Calculated properties

Q: What does r2SCAN give for AlSiP$_3$(010) surface (Pnma, No. 62) (outermost layer half a layer of P, subsurface SiP)?
A: The vacuum work function is 5.15 eV.

Q: What does r2SCAN give for Heusler YAg$_2$In(100) surface (outermost layer half a layer of Ag, subsurface YIn)?
A: The vacuum work function is 3.96 eV.

Q: What does r2SCAN give for Magnéli phase V$_5$O$_9$(10$\bar{2}$) surface (P$\bar{1}$, No. 2) (outermost layer half a layer of O, subsurface 2 O and O)?
A: The vacuum work function is 4.87 eV.

Q: What does HSE06 give for a (100) slab of BaPt$_4$Si$_4$ (about 13 Å thick (on the ordered crystal's own axes))?
A: The vacuum work function is 4.18 eV.

Task: estimate the LDA result for ZrNiGe(100) surface (Pnma, No. 62) (6.5 Å film).
Answer: vacuum work function 4.53 eV

Task: estimate the r2SCAN+rVV10 result for BiInS$_2$(0001) surface (R$\bar{3}$m, No. 166) (outermost layer half a layer of S, subsurface In).
Answer: vacuum work function 5.09 eV

Q: What does r2SCAN+rVV10 give for CuGaGeTe$_4$(101) surface (I$\bar{4}$, No. 82) (outermost layer Te, subsurface Cu)?
A: The vacuum work function is 5.22 eV.

Task: estimate the r2SCAN+rVV10 result for a nanosheet of Nb$_2$S$_3$Te (-1.6% uniaxial strain along a shortest lattice vector) (remark: doubtful).
Answer: vacuum work function 5.92 eV

Task: estimate the r2SCAN result for YbRh$_2$Ge$_2$(001) surface (I4/mmm, No. 139) (outermost layer Ge, subsurface 2 Rh).
Answer: vacuum work function 4.61 eV

Q: What does r2SCAN give for C15 ScNi$_2$(100) surface (outermost layer Sc, subsurface 2 Ni)?
A: The vacuum work function is 3.23 eV.

Q: What does r2SCAN give for MnFe$_3$Si$_8$(001) surface (P4/mmm, No. 123) (outermost layer Si, subsurface Fe, Si, Si and Mn)?
A: The vacuum work function is 5.60 eV.

Task: estimate the r2SCAN result for AuCu$_3$Sn$_2$Bi$_2$(11$\bar{2}$0) surface (P3m1, No. 156) (4.3 Å film).
Answer: vacuum work function 4.31 eV

Q: What does r2SCAN give for the (111) surface of Fe2NiGa (F-43m) (ending in Fe over Ni)?
A: The vacuum work function is 4.07 eV.

Q: What does r2SCAN give for La$_2$Rh$_3$Ir(10$\bar{1}$1) surface (R$\bar{3}$m, No. 166) (outermost layer Rh, subsurface La)?
A: The vacuum work function is 2.89 eV.

Q: What does SG4 give for Ir(10$\bar{1}$1) surface (R$\bar{3}$m, No. 166) (11.7 Å film)?
A: The vacuum work function is 5.41 eV.
In experiments on Ir (Fm-3m), the work function is 5.67 eV (one particular crystal face).

Task: estimate the r2SCAN result for B2 NiSi(111) surface (outermost layer half a layer of Ni, subsurface Si).
Answer: vacuum work function 4.71 eV
As measured, NiSi (Pnma) has a work function of 4.84 eV (approximate value).

Task: estimate the HSE06 result for a (100) slab of NbPd (about 9 Å thick (on the ordered crystal's own axes)).
Answer: vacuum work function 4.36 eV

Q: What does optB86b-vdW give for a nanosheet of Ta$_6$Mo$_6$S$_{11}$NSe$_{12}$ (remark: doubtful)?
A: The vacuum work function is 5.93 eV.

Task: estimate the r2SCAN result for TiAl(010) surface (Pmma, No. 51) (5.8 Å film).
Answer: vacuum work function 4.02 eV

Q: What does r2SCAN give for CaCu5-type YFe$_5$(10$\bar{1}$0) surface (outermost layer YFe, subsurface Fe)?
A: The vacuum work function is 3.17 eV.

Task: estimate the r2SCAN result for the (110) surface of Cu2MnGaS4 (I-42m) (ending in MnGaS2 over Cu2S2).
Answer: vacuum work function 5.32 eV

Task: estimate the PBEsol result for a (100) slab of CuNiO$_2$ (about 7 Å thick (on the ordered crystal's own axes), with Li for the outermost Cu).
Answer: vacuum work function 4.73 eV

Task: estimate the mBEEF result for the (11-20) surface of Ti4C3Bi (R-3m) (4.7 Å film).
Answer: vacuum work function 3.97 eV

Task: estimate the r2SCAN result for Zr$_4$N(01$\bar{1}$4) surface (P$\bar{3}$m1, No. 164).
Answer: vacuum work function 3.14 eV

Task: estimate the r2SCAN result for Ba$_2$MgReO$_6$(111) surface (Fm$\bar{3}$m, No. 225) (outermost layer BaO$_3$, subsurface Re).
Answer: vacuum work function 2.50 eV

Task: estimate the BEEF-vdW result for CoAg$_3$Cu$_2$(11$\bar{2}$0) surface (P3m1, No. 156) (4.1 Å film).
Answer: vacuum work function 4.51 eV

Task: estimate the r2SCAN result for V$_4$MnFe$_3$(118) surface (P4/mmm, No. 123).
Answer: vacuum work function 4.04 eV

Q: What does rev-vdW-DF2 give for BaPtGa(100) surface (P4/nmm, No. 129) (6.9 Å film)?
A: The vacuum work function is 3.04 eV.

Task: estimate the r2SCAN result for ThAl$_3$(20$\bar{2}$1) surface (P6$_3$/mmc, No. 194).
Answer: vacuum work function 4.01 eV

Q: What does r2SCAN give for the (10-11) surface of gamma2-Mn5Al8 (R3m) (ending in Mn2Al over MnAl2)?
A: The vacuum work function is 4.29 eV.

Task: estimate the SG4 result for Pd$_5$Au(100) surface (Cmmm, No. 65) (7.8 Å film).
Answer: vacuum work function 5.10 eV

Task: estimate the LDA result for the (110) surface of Ca4Mg (I4/m) (13.6 Å film).
Answer: vacuum work function 2.91 eV